* lutetium fluoride (LuF3) in P-3m1, No. 164: r²SCAN cell volume 55.61 Å³, number of atoms in the cell 4, volume per atom 13.90 Å³
* RbSb2 in C2/m: r2SCAN+rVV10 cell volume 447.1 Å³, number of atoms in the cell 12, volume per atom 37.26 Å³
* Ba4SrAu2S7O in Cm, No. 8: r²SCAN unit cell volume 795.8 Å³, number of atoms in the cell 30
* tungsten triselenide (WSe3) in P4/ncc, No. 130: PBEsol volume of the conventional unit cell (16 atoms) 455.8 Å³
* Sc2GaP in Cmcm, No. 63: PET-OMat-S (machine-learned potential) unit-cell volume 313.0 Å³, number of formula units Z 4
* ordered Cs0.25Rb0.75GaS2 in C2, No. 5: PET-OMat-S (machine-learned potential) volume of the conventional unit cell (32 atoms) 997.0 Å³
* CuAlTe2 in P3m1: PET-MAD-S 1.6+D3(BJ) (machine-learned potential) volume of the unit cell 108.3 Å³, number of atoms in the cell 4
* Ca4As2HBr in R-3m, No. 166: PBEsol+D3 volume of the conventional unit cell (hexagonal axes) 567.9 Å³, number of formula units Z 3
* SnSi7 in Pm: PET-MAD-S 1.6 (machine-learned potential) cell volume V 347.9 Å³, number of formula units Z 2
* Hg2SeTe in R3m: PBE cell volume V (hexagonal axes, 12 atoms) 406.0 Å³, volume per atom 33.83 Å³
* Pr3Si2 in R-3, No. 148: PBEsol cell volume (hexagonal axes, Z = 9) 1212 Å³
* (H5O2)(Cl2)Cl in P2/m, No. 10: r2SCAN+D4 volume of the conventional unit cell 147.9 Å³, number of atoms in the cell 10